Within r2SCAN+U, the (010) facet of Ca1 Co1 O8 P2 Sr1 (P1̄, #2) (top layer O, then O (out of PO), half a layer of O, P (out of PO) and Co, from the bulk band edges) is found to have an E_vac − E_CBM of 3.26 eV. Within TM, the (100) facet of ordered In₂S₁.₅Se₁.₅ (C2, #5) (film thickness 9.8 Å) is found to have an E_vac − E_CBM of 4.79 eV. The (010) facet of O3 Se1 Sr1 (P2₁/m, #11) (top layer O, then SrSeO, from the bulk band edges) was studied in HSE, where its E_vac − E_CBM equals 2.14 eV. The (100) facet of Hg2 S1 Te2 Zn1 (I4̄m2, #119) (film thickness 6.5 Å) was studied in mBEEF, where its E_vac − E_CBM equals 4.43 eV. Within r²SCAN, the (001) surface of MgRuO4 (P2/c) (5.0 Å film) is found to have an E_vac − E_CBM of 5.76 eV. Within r2SCAN+rVV10, the (301) facet of tetragonal TlS (I4/mcm, #140) (top layer S, then 2 Tl, from the bulk band edges) is found to have an E_vac − E_CBM of 4.22 eV. The (001) facet of B1 Mn3 O5 (Pbam, #55) (top layer Mn₃O₆B₂, then Mn₃O₄, from the bulk band edges) was studied in r2SCAN+U, where its E_vac − E_CBM equals 4.10 eV. Within HSE, the (001) surface of Dy4B4O11F2 (C2/c) (ending in B over O and O, from the bulk band edges) (remark: 4f levels left out) is found to have an E_vac − E_CBM of 0.63 eV.